First-principles data

| Compound | Space group | System | Theory | Result |
|---|---|---|---|---|
| rhombohedral CdLuOP | R-3m | lattice fixed to that of LuZnPO | r2SCAN | lowest zone-centre optic mode frequency (negative when imaginary) 87.59 1/cm |
| trigonal Al<sub>6</sub>PdY<sub>2</sub> | P-3m1 | - | PBEsol | lowest zone-centre optic mode frequency (negative when imaginary) 95.46 1/cm; basal-plane resistivity due to electron-phonon scattering at 300 K 29.38 μΩ·cm; e-ph resistivity at 300 K (I ∥ c) 34.09 μΩ·cm; electron-phonon coupling constant λ 0.383; mean free path of electrons at 300 K 6.300 nm |
| HfRu2B2 | I4/mmm | at 12 GPa | PET-MAD-S 1.6 (machine-learned potential) | lowest zone-centre optic mode frequency (negative when imaginary) 119.5 1/cm |
| tetragonal HfNiTi<sub>2</sub> | P4/mmm | - | HSE06 | lowest zone-centre optic mode frequency (negative when imaginary) 112.2 1/cm |
| orthorhombic In<sub>3</sub>Ti<sub>5</sub> | Cmmm | - | PBEsol | lowest zone-centre optic mode frequency (negative when imaginary) 83.69 1/cm |
| orthorhombic NScTi<sub>2</sub> | Cmmm | - | HSE06 | lowest zone-centre optic mode frequency (negative when imaginary) 199.6 1/cm |
| rhombohedral F<sub>6</sub>NiSr | R-3m | - | r2SCAN | lowest zone-centre optic mode frequency (negative when imaginary) -47.85 1/cm; orientationally averaged electronic relative permittivity ε<sub>r</sub>,∞ 2.994; zero-frequency electronic refractive index (directional average) 1.730; optical birefringence (extraordinary minus ordinary) 0.102 |
| rhombohedral Br<sub>2</sub>FrK | R-3m | lattice fixed to that of FrKI<sub>2</sub> | PET-MAD-S 1.6+D3(BJ) (machine-learned potential) | lowest zone-centre optic mode frequency (negative when imaginary) 15.37 1/cm |